Simulation summary

| Crystal | Space group | Case | Method | Result |
|---|---|---|---|---|
| cubic LaAlO3(110)/rhombohedral GeSb2Te4(0001) | - | - | r2SCAN+rVV10 with HSE06 band edges | valence offset (film less substrate) -2.84 eV |
| V2MnRu5 | I4/mmm | - | DFT (r2SCAN) | log moment slope with log volume 5.49; hydrostatic bulk modulus 244 GPa |
| Al5 Cu1 Ni1 Sr1 | Imm2, #44 | - | DFT (r2SCAN) | field gradient Vzz (Sr) 5.56 ×10²¹ V/m²; field gradient's asymmetry (Sr) 0.13; quadrupole coupling size (Sr) 41.0 MHz; highest NQR line (Sr) 6.83 MHz; field gradient Vzz (Ni) -1.12 ×10²¹ V/m²; field gradient's asymmetry (Ni) 0.97 |
| hexagonal Na3Sb(10-10)/trigonal Ge2As2Te5(0001) junction | - | - | r2SCAN+rVV10 | work of separation 0.33 J/m²; shortest distance across 3.02 Å; interface dipole -1.41 eV |
| half-Heusler HfIrSb | - | free carriers (electrons) | r2SCAN + spin-orbit coupling | Seebeck coefficient at 600 K (doping 1e+18 per cm³) -413 μV/K; Seebeck coefficient at 600 K (doping 1e+19 per cm³) -226 μV/K; Seebeck coefficient at 600 K (doping 1e+20 per cm³) -103 μV/K; Seebeck coefficient at 600 K (doping 1e+21 per cm³) -127 μV/K |
| Al1 Mg1 Y1 | P-62m, #189 | free carriers (electrons) | HSE06 + spin-orbit coupling | Seebeck coefficient at 300 K (doping 1e+18 per cm³) -10 μV/K; Seebeck coefficient at 300 K (doping 1e+19 per cm³) -10 μV/K; Seebeck coefficient at 300 K (doping 1e+20 per cm³) -10 μV/K; Seebeck coefficient at 300 K (doping 1e+21 per cm³) -17 μV/K |
| Cu1 O5 Si2 | C2/m, #12 | - | r2SCAN+U+rVV10 | barrier to sliding 2.50 meV/Å²; barrier to sliding, at the harder gap if there are two 2.50 meV/Å² |
| chalcopyrite copper aluminum telluride | - | nitrogen dopant on a tellurium site (NTe) | hybrid DFT (HSE06) | transition level above valence band (0/-1) 0.06 eV; transition level below conduction band (0/-1) 2.21 eV |
| Au7 Ba1 Cu5 | Imm2, #44 | - | DFT (r2SCAN) | colour CIELAB (L*) 82; colour CIELAB (a*) 1; colour CIELAB (b*) 7; colour CIELAB (C*) 7 |
| CrVS4 | C2 | - | r2SCAN+rVV10 | energy above hull 70 meV/atom; cohesive energy 4.41 eV/atom; density 3.46 g/cm³ |
| Os1 P2 Ru1 Sr1 | I-4m2, #119 | - | DFT (r2SCAN) | unscreened plasma energy of free electrons 3.73 eV; least unscreened plasma energy over polarisations 3.29 eV; lowest plasmon 18.11 eV; sunlight absorbed by an opaque piece 56 %; daylight through a 10 nm film 36 %; width of hyperbolic range 0.00 eV |
| Cl8 Cu1 H2 Pu1 | P-1, #2 | - | r2SCAN+U+rVV10 | sizes of spin moments (with spin-orbit coupling, Cu) 0.59 μB; sizes of spin moments (with spin-orbit coupling, Pu) 3.69 μB; net spin moment (with spin-orbit coupling) 2.87 μB per formula unit |
| Ni1 Sn2 | Fm-3m, #225 | neutral vacant tin site (VSn), 24-atom cell | DFT (r2SCAN) | mean outward shift of the defect site's first shell of neighbours 0.093 Å; largest shift of a host atom 0.158 Å |
| Be1 Cu2 Ge1 S4 | I-42m, #121 | neutral vacant beryllium site (VBe), Be-rich | DFT (r2SCAN) | unrelaxed formation energy 2.58 eV |
| In1 N5 Ti4 | R-3m, #166 | - | PET-MAD, harmonic, on a structure that the potential relaxed and DFT didn't | lowest optical phonon at Γ (negative if imaginary) by a learned potential 47 cm⁻¹; highest phonon at Γ without the LO shift by a learned potential 645 cm⁻¹; lowest phonon among the waves that double the cell (negative if imaginary) by a learned potential 36 cm⁻¹; most imaginary phonon (negative, or 0 if there is none) by a learned potential 0 cm⁻¹; top of the phonon spectrum by a learned potential 674 cm⁻¹; mean phonon frequency by a learned potential 371 cm⁻¹ |
| Au3 Ca1 Sb2 | Immm, #71 | - | DFT (r2SCAN) | states at the Fermi level per eV per atom of its element (Ca 3d) 0.19; states at the Fermi level per eV per atom of its element (Au 5d) 0.074; states at the Fermi level per eV per atom of its element (Sb 5s) 0.031; states at the Fermi level per eV per atom of its element (Sb 5p) 0.39 |